Calculated properties

Calculations on KLaHf₂Te₂O₁₂ [P3̄, No. 147] with r2SCAN yield a unit cell volume of 275.2 Å³ and a number of atoms in the cell of 18.
Calculations on Li₄CaBi₂ [R3̄m, No. 166] with r2SCAN yield a unit-cell volume (hexagonal axes, 21 atoms) of 484.9 Å³ and a volume per atom of 23.09 Å³.
With HSE06, we obtain for Ga₂₄NbB₇N₃₂ [P1, No. 1] a cell volume V (Z = 1) of 672.6 Å³ and a volume per atom of 10.51 Å³.
Calculations on Sr₄V₂O₉ [P3̄c1, No. 165] with r2SCAN yield a unit-cell volume (Z = 2) of 425.1 Å³.
Calculations on monoclinic GaTe [C2/m, No. 12] with optB86b-vdW yield a unit cell volume of 732.0 Å³ and a number of formula units Z of 12.
Calculations on Al₃F₁₁ [C2/c, No. 15] with r2SCAN yield a unit-cell volume (56 atoms) of 608.2 Å³ and a volume per atom of 10.86 Å³.
With rev-vdW-DF2, we obtain for MoTeO6 [Pmn21] a conventional cell volume of 194.7 Å³ and a number of atoms in the cell of 16.
With PBEsol, we obtain for B2 ZrRu [Pm-3m] a cell volume V of 33.77 Å³ and a number of atoms in the cell of 2.
Calculations on Cs3Na3As2 [R-3m] with PBEsol yield a volume of the conventional unit cell (hexagonal axes, 24 atoms) of 937.8 Å³.
Calculations on Cu₂Mo₂S₅ [P3̄, No. 147] with r²SCAN+rVV10 yield a volume of the conventional unit cell (54 atoms) of 994.7 Å³.
Calculations on CsRbGeCl₄ [I4mm, No. 107] with PBEsol yield a unit cell volume (14 atoms) of 445.4 Å³ and a volume per atom of 31.82 Å³.
With PET-MAD-S 1.6 (machine-learned potential), we obtain for LiBaSb [P6̄m2, No. 187] a unit-cell volume of 96.60 Å³ and a number of formula units Z of 1.
Calculations on Cu3Fe4CmO12 [Im-3] with r²SCAN+U yield a unit cell volume (40 atoms) of 404.8 Å³ and a volume per atom of 10.12 Å³.
Calculations on Li2BaCaSb2 [P-3m1] with HSE06 yield a unit cell volume (6 atoms) of 167.1 Å³.
Calculations on SrCuAsF [P4/nmm, No. 129] with PBEsol yield a conventional cell volume (Z = 2) of 141.0 Å³ and a volume per atom of 17.62 Å³.
With PBEsol, we obtain for Ir2In3 [P-3m1] a volume of the unit cell of 95.87 Å³, a number of atoms in the cell of 5 and a volume per atom of 19.17 Å³.
Calculations on Ba₂AlAsO₆ [Fm3̄m, No. 225] with r2SCAN yield a unit cell volume (40 atoms) of 472.8 Å³ and a volume per atom of 11.82 Å³.
Calculations on GdPd [Cmcm, No. 63] with r2SCAN yield a cell volume (8 atoms) of 182.8 Å³.
With r2SCAN, we obtain for Zr₂IrPt [Amm2, No. 38] a volume of the unit cell of 150.0 Å³ and a number of formula units Z of 2.
Calculations on NaOH [I41md] with r2SCAN yield a unit-cell volume of 113.2 Å³, a number of formula units Z of 4 and a volume per atom of 9.430 Å³.
Calculations on Cs₄KAu₅ [P4/mmm, No. 123] with PET-MAD-S 1.6+D3(BJ) (machine-learned potential) yield a cell volume of 349.9 Å³, a number of formula units Z of 1 and a volume per atom of 34.98 Å³.
Calculations on LuIr₃B₂ [P6/mmm, No. 191] with r2SCAN yield a unit-cell volume (6 atoms) of 79.02 Å³.
With r2SCAN, we obtain for CaNi2Ga2 [P4/nmm] a cell volume of 164.2 Å³ and a number of formula units Z of 2.
With r2SCAN, we obtain for Ca₅Pd₆In [Immm, No. 71] a cell volume V (24 atoms) of 496.8 Å³ and a volume per atom of 20.70 Å³.
Calculations on CaCoOS [Cmc2₁, No. 36] with HSE06 yield a unit cell volume of 274.3 Å³ and a number of formula units Z of 4.
With PET-OMat-S (machine-learned potential), we obtain for Ni3Sn [I4/mmm] a conventional cell volume (Z = 2) of 103.4 Å³.
Calculations on double perovskite Ca₂MgWO₆ with r2SCAN yield a cell volume (Z = 2) of 231.1 Å³.
With PBEsol, we obtain for 15R-SiC [R3m, No. 160] a unit cell volume (hexagonal axes, 30 atoms) of 310.0 Å³.
Calculations on TiCd [R3̄m, No. 166] with MACE-MPA-0 (machine-learned potential) yield a conventional cell volume (hexagonal axes) of 114.8 Å³, a number of atoms in the cell of 6 and a volume per atom of 19.13 Å³.
Calculations on CdZnGe₂O₆ [P3̄, No. 147] with HSE06 yield a volume of the unit cell of 213.8 Å³ and a number of formula units Z of 2.
With PET-OMAD-S (machine-learned potential), we obtain for In2GeSTe2 [I4mm] a unit cell volume (Z = 2) of 306.2 Å³.
With r2SCAN, we obtain for Mn7Rh3 [Amm2] a unit cell volume (20 atoms) of 280.2 Å³ and a volume per atom of 14.01 Å³.